Calculated properties

Q: What does DFT-PBEsol give for Zr5Ru [Cmmm]?
A: The unit cell volume (Z = 2) is 244.9 Å³.

Q: What does DFT (r2SCAN) give for YMgPb [P4/nmm]?
A: The cell volume V is 159.0 Å³ and the number of formula units Z is 2.

Task: estimate the MACE-MPA-0+D3(BJ) (machine-learned potential) result for AlSCl [P-1].
Answer: volume of the unit cell (Z = 2) 149.9 Å³

Q: What does DFT-PBEsol give for NpB2 [P6/mmm]?
A: The conventional cell volume (3 atoms) is 31.25 Å³.

Q: What does r²SCAN+rVV10 give for Hg3Po2Br2 [I2_13]?
A: The unit cell volume is 904.1 Å³, the number of atoms in the cell is 28 and the volume per atom is 32.29 Å³.

Q: What does BEEF-vdW give for double perovskite Cs2NaFeCl6 [Fm-3m]?
A: The volume of the conventional unit cell (40 atoms) is 1198 Å³ and the volume per atom is 29.95 Å³.

Q: What does r²SCAN+rVV10 give for Ba2PdHfO6 [Fm-3m]?
A: The unit cell volume (40 atoms) is 539.6 Å³ and the volume per atom is 13.49 Å³.

Task: estimate the r²SCAN+D4 result for C6H2B2Cl2O4 [P-1].
Answer: volume of the unit cell 205.5 Å³ and number of atoms in the cell 16